Simulation summary

According to r2SCAN meta-GGA, CuMgP4O12 (C2/c) has an enthalpy of formation of -2.28 eV/atom. At the r²SCAN+rVV10 level, RbGdMnSe3 (Cmcm) shows an enthalpy of formation of -1.65 eV/atom. At the DFT (PBEsol) level, Zn3AsCl3 (Pm) shows an enthalpy of formation of -0.78 eV/atom. According to r²SCAN+U+rVV10, CuPdO2 (Pmna) has an enthalpy of formation of -0.76 eV/atom. At the DFT (PBEsol) level, Ga3AsTe3 (R3m) shows an enthalpy of formation of 0.07 eV/atom. According to RPA@r²SCAN, LiAlS2 (R-3m) has an enthalpy of formation of -1.56 eV/atom. At the r²SCAN+rVV10 level, CsKPbBr4 (I4mm) shows an enthalpy of formation of -1.54 eV/atom. According to DFT (PBEsol), Sc2SbBr2 (P-3m1) has an enthalpy of formation of -1.36 eV/atom. At the r²SCAN+rVV10 level, Cs3Cd2Br7 (I4/mmm) shows an enthalpy of formation of -1.58 eV/atom. At the r2SCAN meta-GGA level, ordered InAs0.8Sb0.2 (I-4m2) shows an enthalpy of formation of -0.35 eV/atom. According to SCAN, TaW2Ge (Ama2) (remark: doubtful: it includes the strain energy of another functional's geometry) has an enthalpy of formation of -0.04 eV/atom. According to optB88-vdW, CuHg(SeO3)2 (P21/c) has an enthalpy of formation of -0.76 eV/atom. At the LAK level, ordered Y3Sn0.5Si0.5C (Fm-3m) shows an enthalpy of formation of -0.60 eV/atom. According to MACE-MPA-0 (machine-learned potential), PtNi4 (Immm) has an enthalpy of formation of -0.03 eV/atom. At the r2SCAN meta-GGA level, Nb4AuIn (Cmmm) shows an enthalpy of formation of -0.15 eV/atom. At the r²SCAN+rVV10 level, MgSnSeTe (P63mc) shows an enthalpy of formation of -0.72 eV/atom.